Computed values

1. YScPd2Al4 in Amm2: DFT-r2SCAN elastic stiffness constant C11 153 GPa, elastic stiffness constant C12 93.9 GPa, elastic stiffness constant C13 60.1 GPa, elastic stiffness constant C22 188 GPa, elastic stiffness constant C23 74.8 GPa, elastic stiffness constant C33 163 GPa
2. LaYGe2 in Amm2, orthorhombic: DFT-r2SCAN elastic stiffness constant C11 129 GPa, elastic stiffness constant C12 63.6 GPa, elastic stiffness constant C13 24.6 GPa, elastic stiffness constant C22 134 GPa, elastic stiffness constant C23 46.1 GPa, elastic stiffness constant C33 145 GPa
3. GeRuTe in P21/c, monoclinic: DFT-r2SCAN maximum phonon frequency 280 cm⁻¹, highest Γ-point LO phonon wavenumber 280 cm⁻¹, average phonon frequency 175 cm⁻¹, Θ_D from the first moment of the phonon DOS 336 K, widest phononic band gap 0 cm⁻¹, energy of zero-point lattice vibrations 32.5 meV atom⁻¹
4. Ir5O8 in P-1, triclinic, spin polarisation off: DFT-r2SCAN formation energy per atom -0.70 eV per atom
5. MgBeTe2 in Pmn21: r2SCAN+rVV10 zz component of the Mg electric-field-gradient tensor in its principal axis system -0.27 ×10²¹ V/m², Mg quadrupolar asymmetry parameter η_Q 0.24, abs(C_Q) for Mg 1.29 MHz, highest zero-field quadrupole resonance frequency of the Mg nuclei 0.383 MHz, zz component of the Be electric-field-gradient tensor in its principal axis system -0.063 ×10²¹ V/m², Be quadrupolar asymmetry parameter η_Q 0.00
6. La2CoNi3As4 in P-4m2, tetragonal: DFT-r2SCAN free-carrier plasma frequency 3.23 eV, rms Fermi velocity ⟨v_F²⟩^(1/2) 5.31 ×10⁵ m/s, bulk resistivity × electron mean free path 26.4 ×10⁻¹⁶ Ω m², min. plasma freq. 2.47 eV, maximum plasma frequency 3.56 eV, resistivity scaling figure of merit ρλ for the best axis 21.8 ×10⁻¹⁶ Ω m²
7. MgCdZn5Te7 in R3m: DFT-r2SCAN calculated direct band gap 1.616 eV
8. Pb3Zr2TiO9 in Cm, monoclinic, holes in the valence band: r2SCAN with spin–orbit coupling thermoelectric power at room temperature and a carrier density of 1e+18 cm⁻³ 484 μV K⁻¹, thermoelectric power at room temperature and a carrier density of 1e+19 cm⁻³ 289 μV K⁻¹, thermoelectric power at room temperature and a carrier density of 1e+20 cm⁻³ 132 μV K⁻¹, thermoelectric power at room temperature and a carrier density of 1e+21 cm⁻³ 59 μV K⁻¹
9. KNaIn2Br4 in P2/m, monoclinic: TASK calculated band gap 4.04 eV
10. Ba2SrNb2O8 in R-3m, rhombohedral: DFT-HSE06 calculated band gap 5.96 eV
11. CsVCl3 in P63/mmc: DFT-HSE06 (remark: doubtful: the run may have ended in a false, metastable or unconverged electronic or spin state) total magnetic moment per atom 0.50 Bohr magnetons per atom
12. AgB3O5 in Pna21, holes: HSE06 with spin–orbit coupling (remark: The holes are so heavy that they may hop rather than move in bands, which the calculation assumes) thermoelectric power at room temperature and a carrier density of 1e+18 cm⁻³ 776 μV K⁻¹, thermoelectric power at room temperature and a carrier density of 1e+19 cm⁻³ 577 μV K⁻¹, thermoelectric power at room temperature and a carrier density of 1e+20 cm⁻³ 378 μV K⁻¹, thermoelectric power at room temperature and a carrier density of 1e+21 cm⁻³ 177 μV K⁻¹
13. amorphous Si54Al46 oxynitride with 41% N: r2SCAN+rVV10 (remark: a learned potential made the glass; this method failed its lab check; its conductivities tend to be low) thermal conductivity (Allen-Feldman, 600 K) 1.56 W/m-K
14. Sr2Cu3FeO5 in Cmcm: r2SCAN+U maximum magnetic moment on an individual atom 3.80 Bohr magnetons, saturation magnetization 0.00 T, magnetic energy difference ΔE = E_other − E_FM (lowest-energy other order) -203 meV per magnetic atom
15. Sc4Pd4SnPb in P4/m, tetragonal: DFT-PBEsol mean atomic volume 18.8 Å3/atom
16. MgPtAuIn in P4mm: DFT-r2SCAN real dielectric function ε_1(633 nm) -13, optical dielectric constant (imaginary part, 633 nm) 18
17. CaSnVF6 in P-31c, trigonal: r2SCAN+U zz component of the V electric-field-gradient tensor in its principal axis system 0.47 ×10²¹ V/m², V quadrupolar asymmetry parameter η_Q 0.00, abs(C_Q) for V 0.590 MHz, highest zero-field quadrupole resonance frequency of the V nuclei 0.126 MHz, zz component of the F electric-field-gradient tensor in its principal axis system 4.74 ×10²¹ V/m², F quadrupolar asymmetry parameter η_Q 0.79
18. NaTlMgBr6 in P-31c, trigonal: r2SCAN+rVV10 energy above the convex hull 13 meV atom⁻¹, E_coh 2.79 eV per atom, mass per unit volume 4.60 g cm⁻³, formation energy E_f calculated with spin–orbit coupling (SOC) -1.203 eV per atom
19. Ta3VRu2 in P4/mmm, tetragonal: DFT-r2SCAN unscreened Drude ħω_p 3.76 eV, lowest of the three principal unscreened plasma energies 2.82 eV, lowest bulk plasmon energy 16.12 eV, α_s (opaque sample) 40 %, VLT (10 nm film) 16 %, width of the hyperbolic frequency range 0.00 eV
20. GdIr4B4 in P42/n, tetragonal: DFT-r2SCAN (remark: metallic, and in good metals electrons carry most of the heat) bulk-to-shear modulus ratio 3.38, longitudinal acoustic velocity 4.98 km/s, speed of sound (transverse waves) 2.29 km/s, average sound velocity 2.58 km/s, Debye characteristic temperature 329 K, κ_L,min 0.97 W/m-K
21. SnWF6 in C2/c: r2SCAN+U m_h* along [101] 1.9 m₀, hole eff. mass (b direction) 4.7 m₀
22. La3Mg2Ga in Cmmm, orthorhombic: DFT-r2SCAN closest La–Ga contact distance 3.21 Å, closest La–Mg contact distance 3.40 Å
23. C12H13N2O8V in P-1: DFT-HSE06 calculated band gap 4.40 eV
24. CrMoO4 in I41md, tetragonal: r2SCAN+U maximum magnetic moment on an individual atom 2.41 Bohr magnetons, saturation magnetization 0.73 T, magnetic energy difference ΔE = E_other − E_FM (lowest-energy other order) 18.2 meV per magnetic atom
25. Sb3O2S2 in C2/m: r2SCAN+rVV10 abs(C_Q) for S 10.2 MHz, highest zero-field quadrupole resonance frequency of the S nuclei 5.74 MHz
26. Sc3AlN2 in P63/mmc, hexagonal: DFT-r2SCAN percent a-axis strain at 1% volumetric strain 0.33, relative change in cell parameter c (%) for a relative volume change of 1% 0.34
27. C24H24N6O8S2Zn in P-1: r2SCAN+rVV10 average net Bader charge per N atom -0.75 e, average net Bader charge per H atom 0.24 e, average net Bader charge per Zn atom 1.40 e, average net Bader charge per C atom 0.06 e, average net Bader charge per O atom -1.37 e, average net Bader charge per S atom 3.37 e
28. C9H9BrCuN5 in P-1, triclinic: r2SCAN+rVV10 3d-projected electron count per Cu site in the occupied bands 9.6, centre of gravity of the occupied Cu 3d states with respect to the top of the valence band -1.05 eV, 2p-projected electron count per C site in the occupied bands 2.8, centre of gravity of the occupied C 2p states with respect to the top of the valence band -5.52 eV, 2p-projected electron count per N site in the occupied bands 3.1, centre of gravity of the occupied N 2p states with respect to the top of the valence band -4.86 eV
29. V2CrIrN in P4/mmm, tetragonal: DFT-r2SCAN saturation magnetization 0.037 T, degree of spin polarisation at the Fermi energy -2 %
30. ScAsO3 in R3m, rhombohedral, calculated at 300 K: DFT-r2SCAN lattice contribution to the thermal conductivity 12 W/m-K, k_L (no isotope scattering) 12 W/m-K, phonon thermal conductivity for a grain size of 100 nm 6.2 W/m-K, lattice component of thermal diffusivity 5.6 mm²/s, volumetric heat capacity at constant volume 2.18 MJ/(m³ K), heat-capacity-weighted anharmonic linewidth (% of frequency) 2.0
31. PbB4O7 in Pmn21, orthorhombic, Si substitutional on B, Wyckoff position 4b at (0.12, 0.67, 0.49), most favourable chemical potential limit for the defect: r2SCAN with HSE06 band edges (remark: further charges may be stable) formation energy for E_F in the middle of the band gap 1.00 eV
32. Ti3Ni2Si3 in Cmcm, orthorhombic: DFT-r2SCAN ε_2^inter(3 eV) 13, ε_2^inter(5 eV) 10